KBi4F13 in I-4, #82, native F interstitial (F_{i}) by r2SCAN with HSE06 band edges -> emission linewidth at 300 K for electron capture by the 0 charge state 0.90 eV
rock-salt LaAs in Fm-3m, electrons by r2SCAN+SOC (remark: The undoped crystal's own electrons and holes change the coefficient by 10 μV/K or more up to 10¹⁹ per cm³ at 300 K, up to 10²⁰ at 600 K and up to 10²⁰ at 900 K, and the second set's often at heavier doping and lower temperature too. Those values hang on the overlap, and on giving electrons and holes the same relaxation time. r2SCAN can close a real gap. HSE06 gives these bands no gap) -> maximum power factor divided by relaxation time at 300 K 6.8 ×10¹⁰ W/(m K² s), maximum power factor divided by relaxation time at 600 K 20 ×10¹⁰ W/(m K² s), maximum power factor divided by relaxation time at 900 K 36 ×10¹⁰ W/(m K² s)